DFT results

Within DFT-r2SCAN, PdMgO$_3$ (space group R3c, rhombohedral) (at 600 K) is found to have a frequency below which phonons contribute 50% of κ$_L$ in 100 nm grains of 127 1/cm and a frequency below which phonons contribute 90% of κ$_L$ in 100 nm grains of 280 1/cm.